When LiCuSe in P63/mmc is calculated with r²SCAN, the elastic constant C13 is 19.66 GPa, the elastic constant C33 is 40.24 GPa, the elastic constant C44 is 8.20 GPa, the Poisson's ratio (Hill average) is 0.358, the longitudinal speed of sound in a polycrystal is 3.788 km/s and the transverse speed of sound in a polycrystal is 1.780 km/s.
When tetragonal K2GeMoN4 in I-4 is calculated with GGA-PBEsol, the elastic constant C13 is 51.79 GPa, the elastic constant C33 is 81.22 GPa, the elastic constant C44 is 24.97 GPa, the Poisson's ratio (Hill average) is 0.316, the longitudinal speed of sound in a polycrystal is 5.239 km/s and the transverse speed of sound in a polycrystal is 2.719 km/s.
We ran r²SCAN+D3(BJ) on rhombohedral TiReS3Se in R3m and found that its elastic constant C13 is 10.84 GPa, its elastic constant C33 is 66.19 GPa, its elastic constant C44 is 19.45 GPa, its largest spin moment on one atom is 0.426 μB and its Poisson's ratio (Hill average) is 0.306.
We ran GGA-PBEsol on HgBe4STe4 in R3m and found that its elastic constant C13 is 32.56 GPa, its elastic constant C33 is 134.1 GPa, its elastic constant C44 is 26.05 GPa, its Poisson's ratio (Hill average) is 0.282, its longitudinal speed of sound in a polycrystal is 4.114 km/s and its transverse speed of sound in a polycrystal is 2.268 km/s.
When tetragonal Ti3MoRu3Co in P4mm is calculated with r²SCAN, the elastic constant C13 is 162.1 GPa, the elastic constant C33 is 356.6 GPa, the elastic constant C44 is 103.8 GPa, the largest spin moment on one atom is 1.764 μB, the Poisson's ratio (Hill average) is 0.296 and the longitudinal speed of sound in a polycrystal is 6.493 km/s.
When Ba2ScO3F in P4/nmm is calculated with HSE, the elastic constant C13 is 58.82 GPa, the elastic constant C33 is 127.1 GPa, the elastic constant C44 is 35.64 GPa, the Poisson's ratio (Hill average) is 0.289, the longitudinal speed of sound in a polycrystal is 5.204 km/s and the transverse speed of sound in a polycrystal is 2.835 km/s.
We ran GGA-PBEsol on Co2NiCdN in P4/mmm and found that its elastic constant C13 is 154.5 GPa, its elastic constant C33 is 331.8 GPa, its elastic constant C44 is 80.78 GPa, its largest spin moment on one atom is 0.830 μB, its Poisson's ratio (Hill average) is 0.313 and its longitudinal speed of sound in a polycrystal is 5.910 km/s.
We ran GGA-PBEsol on trigonal ZrTi2Pd3Si3 in P3m1 and found that its elastic constant C13 is 102.7 GPa, its elastic constant C33 is 262.9 GPa, its elastic constant C44 is 53.34 GPa, its Poisson's ratio (Hill average) is 0.327, its longitudinal speed of sound in a polycrystal is 6.096 km/s and its transverse speed of sound in a polycrystal is 3.094 km/s.
When tetragonal Na5HCl4 in I4/mmm is calculated with GGA-PBEsol, the elastic constant C13 is 11.01 GPa, the elastic constant C33 is 52.44 GPa, the elastic constant C44 is 12.51 GPa, the Poisson's ratio (Hill average) is 0.245, the longitudinal speed of sound in a polycrystal is 4.724 km/s and the transverse speed of sound in a polycrystal is 2.747 km/s.
We ran DFT-LDA on tetragonal HfZrCN in P4/mmm and found that its elastic constant C13 is 109.5 GPa, its elastic constant C33 is 622.8 GPa, its elastic constant C44 is 175.7 GPa, its Poisson's ratio (Hill average) is 0.208, its longitudinal speed of sound in a polycrystal is 7.250 km/s and its transverse speed of sound in a polycrystal is 4.404 km/s.
We ran HISS on VC in P-6m2 and found that its elastic constant C13 is 116.4 GPa, its elastic constant C33 is 847.4 GPa, its elastic constant C44 is 134.4 GPa, its largest spin moment on one atom is 0.897 μB, its Poisson's ratio (Hill average) is 0.242 and its longitudinal speed of sound in a polycrystal is 9.880 km/s. Measurements on VC (cubic, Fm-3m) find a Poisson's ratio of 0.22.
We ran DFT-LDA on trigonal Ba2SnS3 in P-3m1 and found that its elastic constant C13 is 44.85 GPa, its elastic constant C33 is 77.65 GPa, its elastic constant C44 is 42.45 GPa, its Poisson's ratio (Hill average) is 0.289, its longitudinal speed of sound in a polycrystal is 4.374 km/s and its transverse speed of sound in a polycrystal is 2.383 km/s.
We ran r²SCAN on hexagonal Co4RuNi in P-6m2 and found that its elastic constant C13 is 134.2 GPa, its elastic constant C33 is 392.4 GPa, its elastic constant C44 is 97.99 GPa, its largest spin moment on one atom is 1.940 μB, its Poisson's ratio (Hill average) is 0.317 and its longitudinal speed of sound in a polycrystal is 6.094 km/s.
When hexagonal PtAg in P-6m2 is calculated with GGA-PBEsol, the elastic constant C13 is 123.3 GPa, the elastic constant C33 is 305.9 GPa, the elastic constant C44 is 37.83 GPa, the Poisson's ratio (Hill average) is 0.350, the longitudinal speed of sound in a polycrystal is 4.216 km/s and the transverse speed of sound in a polycrystal is 2.027 km/s.
We ran GGA-PBEsol on rhombohedral Ba2PdSe in R-3m and found that its elastic constant C13 is 27.62 GPa, its elastic constant C33 is 55.25 GPa, its elastic constant C44 is 24.44 GPa, its Poisson's ratio (Hill average) is 0.286, its longitudinal speed of sound in a polycrystal is 3.260 km/s and its transverse speed of sound in a polycrystal is 1.783 km/s.
We ran GGA-PBEsol on trigonal SrCa2Te3 in P-3m1 and found that its elastic constant C13 is 27.37 GPa, its elastic constant C33 is 61.91 GPa, its elastic constant C44 is 31.75 GPa, its Poisson's ratio (Hill average) is 0.244, its longitudinal speed of sound in a polycrystal is 3.904 km/s and its transverse speed of sound in a polycrystal is 2.271 km/s.